DFT results

alpha-TeO$_2$
functional: r2SCAN+rVV10
cell volume V (Z = 4): 174.8 Å³
volume per atom: 14.57 Å³

NaSr$_5$GeSe$_5$ in Cm, no. 8
functional: r²SCAN
cell volume V: 2895 Å³
number of atoms in the cell: 96
volume per atom: 30.16 Å³